Calculated properties

r²SCAN run on Sr3Al2ZrO9 in P-3m1 finished: width of the energy range where the principal components of Re ε differ in sign = 0.00 eV, average interband contribution to Im(ε) in the 800–2500 nm range = 3.5
r²SCAN+U+rVV10 run on Mo2OF8 in C2/m finished: effective electron mass at 7° to the c direction = 0.84 m_0, effective mass of electrons at an angle of 7° to the normal of the (100) plane = 7.1 m_0